Calculated properties

formula	symmetry	theory	remark	result
Cs2OsCl5F	I4mm	r2SCAN+rVV10 shifted to the HSE06 gap	-	theoretical onset above band gap 1.16 eV; onset of direct absorption at 10 per μm 3.08 eV; direct absorption at 589 nm 0.031 per μm; efficiency of an ideal solar cell 0.5 μm thick by direct absorption 2.9 %
Rb2AgAuBr6	I4/mmm	r2SCAN+rVV10 shifted to the HSE06 gap	-	theoretical onset above band gap 0.13 eV; onset of direct absorption at 10 per μm 0.93 eV; direct absorption at 589 nm 35 per μm; efficiency of an ideal solar cell 0.5 μm thick by direct absorption 20.6 %
orthorhombic RhGeTe	Pbca, No. 61	r2SCAN shifted to the HSE06 gap	-	theoretical onset above band gap 0.61 eV; onset of direct absorption at 10 per μm 1.38 eV; direct absorption at 589 nm 44 per μm; efficiency of an ideal solar cell 0.5 μm thick by direct absorption 15.6 %
tetragonal KTbTe4	P4/nbm, No. 125	r2SCAN+rVV10 shifted to the HSE06 gap	4f levels left out	theoretical onset above band gap 1.22 eV; onset of direct absorption at 10 per μm 1.99 eV; direct absorption at 589 nm 14 per μm; efficiency of an ideal solar cell 0.5 μm thick by direct absorption 5.9 %
orthorhombic Cs4Os2OCl10	Pbca, No. 61	r2SCAN+rVV10 shifted to the HSE06 gap	-	theoretical onset above band gap 0.03 eV; onset of direct absorption at 10 per μm 2.17 eV; direct absorption at 589 nm 0.22 per μm
tetragonal Cs3OsF7	P4/mbm, No. 127	r2SCAN shifted to the HSE06 gap	-	theoretical onset above band gap 3.99 eV; onset of direct absorption at 10 per μm 7.02 eV; direct absorption at 589 nm 0.00 per μm; efficiency of an ideal solar cell 0.5 μm thick by direct absorption 0.3 %
Li2ZnAt4	I-42m	r2SCAN shifted to the HSE06 gap with spin–orbit coupling	-	theoretical onset above band gap 0.03 eV; onset of direct absorption at 10 per μm 3.27 eV; direct absorption at 589 nm 0.00 per μm; efficiency of an ideal solar cell 0.5 μm thick by direct absorption 13.5 %
trigonal CsKSeS	P3m1, No. 156	r2SCAN+rVV10 shifted to the HSE06 gap	-	theoretical onset above band gap 0.42 eV; onset of direct absorption at 10 per μm 4.10 eV; direct absorption at 589 nm 0.00 per μm; efficiency of an ideal solar cell 0.5 μm thick by direct absorption 8.1 %